Within hybrid DFT (HSE06), Ag2BiSbTe4 in I-4m2 is found to have a calculated band gap with SOC of 0.00 eV.
Within r2SCAN+rVV10 shifted to the HSE06 gap, tellurium (Te) in R-3 is found to have a calculated E_onset − Eg of 0.14 eV, a direct-transition absorption onset at α = 10 × 10⁴ cm⁻¹ of 1.15 eV, an α at 589 nm (direct transitions only) of 99 per μm and an ideal solar cell efficiency for a 0.5 μm thick absorber with direct absorption only of 25.9 %.
Within RPA+ on r2SCAN's orbitals, H migration by the vacancy mechanism in KH (rock-salt, charge +1) is found to have a migration energy for a nearest-neighbour jump of 4.00 Å of 0.46 eV.
CsYMnBr6 in P312 was studied in hybrid DFT (HSE06), where its largest sphere-integrated Mn moment magnitude equals 4.57 μB.
BiKNa2 in Fm-3m was studied in DFT-PBEsol, where its isotropic shear modulus μ (Hill approximation) equals 12.14 GPa, its Young's modulus (Voigt–Reuss–Hill average) equals 29.77 GPa, its elastic stiffness constant C11 equals 28.56 GPa, its elastic stiffness constant C12 equals 12.94 GPa, its elastic stiffness constant C44 equals 16.31 GPa and its ν_VRH equals 0.227.
Within r2SCAN+rVV10, Ba4ORbSb3 in I4/mcm is found to have a hole effective mass in the ab plane of 0.79 m0 and a hole effective mass along c of 3.8 m0.
AgGaTe3Zn in Cm was studied in GW (G₀W₀@r2SCAN), where its calculated energy band gap equals 1.11 eV.
V2Ru in I4/mmm was studied in PET-OMat-S (machine-learned potential), where its V/N equals 13.4 A^3/atom.